According to band alignment in G0W0 (on r²SCAN's bands), a (100) slab of titanite-type CaSi$_2$O$_5$ (space group C2/c) has a surface ionisation energy by G0W0 at the most stable face of 8.91 eV and a surface electron affinity by G0W0 at the most stable face of 0.47 eV.